DFT results

Crystal; Symmetry; Theory; Mean-field critical temperature [K]; θ_CW [K]; Magnon energy bandwidth [meV]
C16H12Cl2CoN8; P-1; r²SCAN+rVV10; 3.4; 3.4; 1.2